We ran optB86b-vdW on Br3 Cs1 F1 (P4/mmm) and found that its unit cell volume is 172.7 Å³ and its number of atoms in the cell is 5.
We ran r²SCAN on B2 Ba1 S6 Si1 (P1) and found that its unit cell volume is 193.6 Å³ and its number of formula units Z is 1.
We ran r2SCAN+rVV10 on In3 Sc1 (I4/mmm) and found that its unit cell volume (8 atoms) is 180.7 Å³.
When CsCd4As3 (P4/mmm) is calculated with r2SCAN+rVV10, the unit cell volume is 218.3 Å³, the number of atoms in the cell is 8 and the volume per atom is 27.29 Å³.
We ran PET-OMat-S (machine-learned potential) on Ga2AlP3 (C2) and found that its unit cell volume (24 atoms) is 500.9 Å³.
When Li1 O6 U2 (R3) is calculated with r2SCAN+U, the unit cell volume (hexagonal axes, 27 atoms) is 381.5 Å³ and the volume per atom is 14.13 Å³.
When Al1 Fe1 Nb1 (P-62m) is calculated with r²SCAN, the unit cell volume is 131.6 Å³, the number of atoms in the cell is 9 and the volume per atom is 14.62 Å³.
When Au1 In1 Mg2 (P4/mmm) is calculated with r2SCAN+rVV10, the unit cell volume (Z = 1) is 77.25 Å³.
When Co3 In1 N1 (Pm-3m) is calculated with PET-OMat-S (machine-learned potential), the unit cell volume is 57.13 Å³ and the number of formula units Z is 1.
When Li4NI (P4/nmm) is calculated with HSE06+D3(BJ), the unit cell volume (12 atoms) is 220.2 Å³ and the volume per atom is 18.35 Å³.
We ran HSE06 on Ag1 Au2 Sn1 (P4/mmm) and found that its unit cell volume is 77.20 Å³ and its number of atoms in the cell is 4.
When V1 W1 Zr1 (Imma) is calculated with PET-OMAD-S (machine-learned potential), the unit cell volume is 204.4 Å³ and the number of formula units Z is 4.